- cubic vanadium tungsten silicide (V6WSi) in Pm-3: HSE06 hybrid DFT density of states within about 0.2 eV of the Fermi energy 0.478 states/eV per atom, Hill-averaged shear modulus G_H 87.38 GPa, isotropic Young's modulus in the Voigt–Reuss–Hill (VRH) scheme 231.5 GPa, elastic stiffness coefficient c11 333.0 GPa, elastic stiffness coefficient c12 163.9 GPa, elastic stiffness coefficient c44 89.31 GPa
- orthorhombic intermetallic La2LuSn2 in Immm, on the lattice of La2ScSn2: r2SCAN+D3(BJ)-ATM density of states within about 0.2 eV of the Fermi energy 0.799 states/eV per atom
- hexagonal iron telluride (FeTe) in P63/mmc, on the lattice of PdTe: r2SCAN meta-GGA density of states within about 0.2 eV of the Fermi energy 1.816 states/eV per atom, Fermi velocity averaged over the Fermi surface 1.810 10⁵ m/s, degree of spin polarisation around E_F -68.04 %, maximum site-projected spin moment 3.151 μ_B; vs expt.: unstrained FeTe (P4/nmm): ordered moment 2.3 μB (for Fe, approximate)
- trigonal zirconium titanium niobium nitride (Zr2TiNbN4) in P3m1: vdW-DF3-opt2 density of states within about 0.2 eV of the Fermi energy 0.417 states/eV per atom
- intermetallic Hf2RhZn, film with its surfaces parallel to the (110) planes, about 9 Å thick, with Cu for the outermost Rh: r2SCAN meta-GGA density of states within about 0.2 eV of the Fermi energy 0.977 states/eV per atom
- tetragonal titanium platinum germanide (TiPtGe) in P4/nmm, +2.25% biaxial strain in the (001) plane: HSE06 hybrid DFT density of states within about 0.2 eV of the Fermi energy 0.249 states/eV per atom
- tetragonal intermetallic BaNi2Ga2 (1 0 0) surface in I4/mmm, 6.2 Å film: r2SCAN meta-GGA density of states within about 0.2 eV of the Fermi energy 0.670 states/eV per atom
- rhombohedral calcium hafnium nitride (CaHfN2) in R-3m: r2SCAN meta-GGA density of states within about 0.2 eV of the Fermi energy 0.478 states/eV per atom, Fermi velocity averaged over the Fermi surface 3.079 10⁵ m/s